Computed values

At the PET-MAD-S 1.6 (machine-learned potential) level, KLiPdBr4 (space group Pmmm) shows a conventional cell volume of 207.7 Å³ and a number of atoms in the cell of 7. At the r2SCAN+SOC level, Zn2Ga2Al3 (space group C2/m) shows a conventional cell volume of 222.8 Å³ and a number of atoms in the cell of 14. According to DFT (PBE), WGe2 (space group I4/mmm) has a conventional cell volume (Z = 2) of 92.64 Å³. At the DFT (r2SCAN) level, Ca2PdPt5Al4 (space group Cmmm) shows a conventional cell volume (24 atoms) of 423.3 Å³. According to DFT (PBEsol), Au2CdGeTe4 (space group I-42m) has a conventional cell volume (16 atoms) of 494.8 Å³. According to PET-OMat-S (machine-learned potential), K3BaSe2I (space group P4/mmm) has a conventional cell volume (Z = 1) of 310.2 Å³. At the DFT (r2SCAN) level, NaNi3Al4O12 (space group C2/m) shows a conventional cell volume (40 atoms) of 416.4 Å³ and a volume per atom of 10.41 Å³. According to hybrid DFT (HSE06), Pb2AlNbO6 (space group Fm-3m) has a conventional cell volume of 479.5 Å³, a number of formula units Z of 4 and a volume per atom of 11.99 Å³. At the MACE-MPA-0 (machine-learned potential) level, PtPdSi2 (space group P21/m) shows a conventional cell volume of 119.8 Å³, a number of formula units Z of 2 and a volume per atom of 14.98 Å³. At the hybrid DFT (HSE06) level, GeAs2O7 (space group P63/m) shows a conventional cell volume (Z = 2) of 276.5 Å³. According to PBE+D3(BJ), β-In2Se3 has a conventional cell volume (hexagonal axes) of 371.6 Å³ and a number of formula units Z of 3. According to r2SCANh, YAlO3 (space group Pnma) has a conventional cell volume (Z = 4) of 202.0 Å³ and a volume per atom of 10.10 Å³. According to DFT (r2SCAN), HfPdPt6 (space group P4/mmm) has a conventional cell volume of 125.0 Å³, a number of formula units Z of 1 and a volume per atom of 15.63 Å³. At the MACE-MPA-0+D3(BJ) (machine-learned potential) level, Ca2BiPO6 (space group Cmc21) shows a conventional cell volume of 564.3 Å³, a number of atoms in the cell of 40 and a volume per atom of 14.11 Å³. According to PBE+D3(BJ), GaB7N6P2 (space group Cm) has a conventional cell volume (Z = 2) of 340.6 Å³ and a volume per atom of 10.64 Å³. According to DFT (r2SCAN), Si3B4 (space group C2/m) has a conventional cell volume of 1062 Å³ and a number of atoms in the cell of 84. According to DFT (PBE), GaI3O9 (space group P63) has a conventional cell volume of 402.2 Å³ and a number of formula units Z of 2. At the DFT (PBEsol) level, CuAlSTe (space group Cc) shows a conventional cell volume (Z = 4) of 353.6 Å³. According to DFT (r2SCAN), LuNiO3 (space group Pnma) has a conventional cell volume (20 atoms) of 204.0 Å³ and a volume per atom of 10.20 Å³. At the PET-OMAD-S (machine-learned potential) level, BaHfInGe2 (space group Cmmm) shows a conventional cell volume (Z = 4) of 485.2 Å³ and a volume per atom of 24.26 Å³. According to DFT (r2SCAN), B27 TiSi has a conventional cell volume of 117.9 Å³ and a number of formula units Z of 4. According to DFT (LDA), CsRbIn2O2 (space group P1) has a conventional cell volume (6 atoms) of 146.4 Å³ and a volume per atom of 24.40 Å³. At the SevenNet-l3i5 (machine-learned potential) level, In2GaAlO6 (space group P-6m2) shows a conventional cell volume of 116.3 Å³, a number of atoms in the cell of 10 and a volume per atom of 11.63 Å³. According to DFT (PBEsol), BaPbTi2O6 (space group Pmm2) has a conventional cell volume (10 atoms) of 126.4 Å³ and a volume per atom of 12.64 Å³.